PET-OMAD-S (machine-learned potential) run on Al4Ru5Ti (P4/mmm) finished: cell volume V (10 atoms) = 133.4 Å³, volume per atom = 13.34 Å³
DFT (PBEsol) run on PtSn2ZrSe8 (C2/m) finished: volume of the conventional unit cell = 604.5 Å³, number of atoms in the cell = 24
HSE06 hybrid DFT run on Ca8La8Mn7Fe8ZrO48 (P1) finished: volume of the conventional unit cell = 910.4 Å³, number of formula units Z = 1
WC run on AuCuBrI (P3m1) finished: unit cell volume = 111.3 Å³, number of atoms in the cell = 4